Calculated properties

YHSe [No. 187] | DD-r²SCANH with spin-orbit coupling | calculated E_g 2.67 eV